Calculated properties

Task: estimate the DFT (LDA) result for GaInAsN (P3m1, No. 156).
Answer: unit cell volume (12 atoms) 222.4 Å³

Q: What does DFT (r2SCAN) give for CrCdO6I (P-31c, No. 163)?
A: The unit cell volume (Z = 2) is 218.6 Å³ and the volume per atom is 12.15 Å³.

Q: What does AM05 give for rutile GeO2 (P4_2/mnm, No. 136)?
A: The unit cell volume (6 atoms) is 58.12 Å³.

Q: What does hybrid DFT (HSE06) give for NaInO2 (R-3m)?
A: The unit cell volume (hexagonal axes) is 148.8 Å³ and the number of atoms in the cell is 12.

Task: estimate the DFT (r2SCAN) result for Nb2MnCo9 (P4/mmm, No. 123).
Answer: cell volume (Z = 1) 142.8 Å³

Q: What does DFT (LDA) give for Ni3Sb (P6_3/mmc, No. 194)?
A: The unit cell volume (Z = 2) is 97.58 Å³.

Task: estimate the DFT (r2SCAN) result for Ca2Pd2Al (C2/c, No. 15).
Answer: cell volume V (Z = 4) 433.2 Å³

Q: What does DFT (r2SCAN) give for La2BiO3Br3 (C2/m, No. 12)?
A: The unit cell volume (36 atoms) is 805.0 Å³.

Task: estimate the r2SCAN+U result for CuMnVO4 (Cmcm).
Answer: conventional cell volume (28 atoms) 323.7 Å³ and volume per atom 11.56 Å³

Q: What does DFT (r2SCAN) give for MnNiAl (I4mm, No. 107)?
A: The unit cell volume (Z = 2) is 77.70 Å³.

Task: estimate the r2SCAN+rVV10 result for Lu2SnO4 (P-1, No. 2).
Answer: volume of the unit cell 643.0 Å³, number of atoms in the cell 42 and volume per atom 15.31 Å³

Q: What does r2SCAN+D3(BJ) give for CuScCl4 (I-4, No. 82)?
A: The unit cell volume (12 atoms) is 302.0 Å³ and the volume per atom is 25.17 Å³.